Simulation summary

According to r2SCAN+rVV10, B4 C5 Cs2 N3 (R-3m) has a conventional cell volume (hexagonal axes, 84 atoms) of 1528 Å³.

At the GFN1-xTB (tight binding) level, rhombohedral tungsten disulfide shows a conventional cell volume (hexagonal axes) of 152.5 Å³ and a number of formula units Z of 3.